r²SCAN gives MgHfZrN₃ in #44 a calculated bandgap of 0.00 eV.
HSE06 gives PON₉ in #14 a calculated bandgap of 5.42 eV.